{"formula": "elpasolite EuLiCs2Cl6", "xc": "r2SCAN+rVV10", "valence band edge splitting ΔE_v between spin channels [eV]": 0.17, "width of the fully spin-polarized energy window above the CBM [eV]": 4.07}
{"formula": "Co4IrTa", "sg": "F-43m", "xc": "HSE06", "mean density of states in a window of roughly ±0.2 eV centred on E_F [states/eV per atom]": 0.449, "spin polarization near the Fermi level [%]": -80.09, "largest local magnetic moment (spin contribution) [μB]": 2.144}
{"formula": "Sc2CoNi", "sg": "P4/mmm", "xc": "r2SCAN", "elastic tensor component C11 [GPa]": 184, "elastic tensor component C12 [GPa]": 64.1, "elastic tensor component C13 [GPa]": 67.4, "elastic tensor component C33 [GPa]": 195, "elastic tensor component C44 [GPa]": 60.1, "elastic tensor component C66 [GPa]": 67.8}
{"formula": "TlPd3H", "sg": "Pm-3m", "xc": "r2SCAN", "direction-averaged coefficient of linear thermal expansion (CLTE) at room temperature [×10⁻⁶ K⁻¹]": 25.0, "fully quasi-harmonic thermal expansion coefficient at room temperature [×10⁻⁶ K⁻¹]": 35.0, "Gruneisen constant at room temperature": 3.78, "rate of pressure rise with temperature at constant volume at room temperature [MPa/K]": 10.5, "ZPE-induced relative change in equilibrium volume [% of volume]": 1.18, "volume V at room temperature [Å³ per atom]": 14.07}